Computed values

## Au4RhBa8 (space group R-3m, No. 166)
r2SCAN results
saturation magnetization: 0.017 T
spin polarization of the density of states at the Fermi level: 19 %

## AmSe2Br2 (space group C2/m, No. 12)
r2SCAN+rVV10 results
saturation magnetization: 0.50 T
spin polarization of the density of states at the Fermi level: 88 %

## ZnMn4O8 (space group R-3m)
r2SCAN results
saturation magnetization: 0.32 T
spin polarization of the density of states at the Fermi level: -100 %

## ScCeNa2Se4 (space group P2/m, No. 10)
r2SCAN+rVV10 results
saturation magnetization: 0.058 T

## Y2EuTe4 (space group P2/m, No. 10)
r2SCAN+rVV10 results
saturation magnetization: 0.33 T
spin polarization of the density of states at the Fermi level: 90 %

## GaMo4Se8 (space group F-43m)
r2SCAN results
saturation magnetization: 0.043 T

## Sn2TaTi5 (space group P-4m2, No. 115)
r2SCAN results
saturation magnetization: 0.38 T
spin polarization of the density of states at the Fermi level: 28 %

## Hg2InF8 (space group C2/m)
r2SCAN+rVV10 results
saturation magnetization: 0.072 T

## Sr2LaUO6 (space group P21/c)
r2SCAN+U results
saturation magnetization: 0.071 T

## Pu2CeRb3O9 (space group Cm, No. 8)
r2SCAN results
saturation magnetization: 0.23 T

## Mg2NiCr3S8 (space group R-3m)
r2SCAN results
saturation magnetization: 0.36 T
spin polarization of the density of states at the Fermi level: -100 %

## Nb2Y2GeSi (space group P4mm, No. 99)
r2SCAN results
saturation magnetization: 0.13 T
spin polarization of the density of states at the Fermi level: 36 %

## C6H12Cl2CuN4O4 (space group P2_1/c, No. 14)
r2SCAN+rVV10 results
saturation magnetization: 0.041 T

## ZnCoMn2N (space group P4/mmm, No. 123)
r2SCAN results
saturation magnetization: 1.61 T
spin polarization of the density of states at the Fermi level: -43 %

## C6H18Mn2O16 (space group P-1, No. 2)
r2SCAN+U+rVV10 results
saturation magnetization: 0.32 T

## GdRb3Si2O7 (space group P6_3/mmc, No. 194)
r2SCAN results
saturation magnetization: 0.38 T

## Sc2Zr3C4 (space group C2/m)
r2SCAN results
saturation magnetization: 0.045 T
spin polarization of the density of states at the Fermi level: -40 %

## V8TiHf3 (space group Cm, No. 8)
r2SCAN results
saturation magnetization: 0.24 T
spin polarization of the density of states at the Fermi level: -11 %

## FeSe2O6 (space group P2_1/c, No. 14)
r2SCAN+U results
saturation magnetization: 0.35 T

## Mn2Ti3Hf (space group P4/mmm, No. 123)
r2SCAN results
saturation magnetization: 0.30 T
spin polarization of the density of states at the Fermi level: -37 %

## Ag2La4N (space group C2/m, No. 12)
r2SCAN results
saturation magnetization: 0.058 T
spin polarization of the density of states at the Fermi level: -15 %

## HfCrPtO6 (space group P4_2nm, No. 102)
r2SCAN results
saturation magnetization: 0.24 T

## Be4TcTi (space group F-43m, No. 216)
r2SCAN results
saturation magnetization: 0.028 T
spin polarization of the density of states at the Fermi level: -11 %

## HfFe4B (space group P6/mmm)
r2SCAN results
saturation magnetization: 1.28 T
spin polarization of the density of states at the Fermi level: -17 %